Within WC, Sc4Te3Se [Fm-3m] is found to have a calculated band-gap energy of 0.00 eV. Within HSE06, Sc3SbTe3 [I4132, #214] is found to have a calculated band-gap energy of 0.00 eV.